Calculated properties

When LiFe6Ge6 (P6/mmm) is measured, the density is 7.21 g/cm³ (hexagonal, directly measured, not X-ray density). When LiFe₆Ge₆ (space group P6/mmm) is calculated with r2SCAN, the distance to the convex hull is 0.0 meV per atom, the E_coh per atom is 4.16 eV per atom, the DOS at E_F is 0.38 per eV per atom, the unrenormalized Sommerfeld coefficient γ_0 is 11.7 mJ/(mol K²) and the volumetric mass density is 7.30 g/cm³.

We ran r2SCAN on Ba4Zn4N (space group I4/mmm) and found that its distance to the convex hull is 79 meV per atom, its E_coh per atom is 2.36 eV per atom, its DOS at E_F is 0.74 per eV per atom, its unrenormalized Sommerfeld coefficient γ_0 is 15.75 mJ/(mol K²) and its volumetric mass density is 5.04 g/cm³.

We ran r2SCAN+U on KMn₂Ti₂O₇ (space group Imm2) and found that its distance to the convex hull is 67 meV per atom, its DOS at E_F is 0.08 per eV per atom, its unrenormalized Sommerfeld coefficient γ_0 is 2.3 mJ/(mol K²) and its volumetric mass density is 3.91 g/cm³.

We ran r2SCAN on Mg₂TaAl₅ (space group I4/mmm) and found that its distance to the convex hull is 96 meV per atom, its E_coh per atom is 3.76 eV per atom, its DOS at E_F is 0.40 per eV per atom, its unrenormalized Sommerfeld coefficient γ_0 is 7.52 mJ/(mol K²), its volumetric mass density is 4.45 g/cm³ and its formation energy per atom including spin-orbit coupling is -0.095 eV per atom.

We ran r2SCAN on Ni₄Pt₅ (space group C2/m) and found that its distance to the convex hull is 39 meV per atom, its E_coh per atom is 5.31 eV per atom, its DOS at E_F is 1.07 per eV per atom, its unrenormalized Sommerfeld coefficient γ_0 is 22.68 mJ/(mol K²), its volumetric mass density is 16.61 g/cm³ and its formation energy per atom including spin-orbit coupling is -0.083 eV per atom.

We ran r2SCAN on La₂Pd₃Ga₅ (space group Ibam) and found that its distance to the convex hull is 0.0 meV per atom, its E_coh per atom is 4.29 eV per atom, its DOS at E_F is 0.56 per eV per atom, its unrenormalized Sommerfeld coefficient γ_0 is 13.2 mJ/(mol K²) and its volumetric mass density is 8.04 g/cm³.

We ran r2SCAN on Er3Ga5 (space group Pnma) and found that its distance to the convex hull is 7 meV per atom, its DOS at E_F is 0.45 per eV per atom, its unrenormalized Sommerfeld coefficient γ_0 is 8.48 mJ/(mol K²) and its volumetric mass density is 8.70 g/cm³.

We ran r2SCAN on Ca₅Ag₄ (space group C2/m) and found that its distance to the convex hull is 29 meV per atom, its E_coh per atom is 2.69 eV per atom, its DOS at E_F is 0.61 per eV per atom, its unrenormalized Sommerfeld coefficient γ_0 is 13.05 mJ/(mol K²) and its volumetric mass density is 4.06 g/cm³.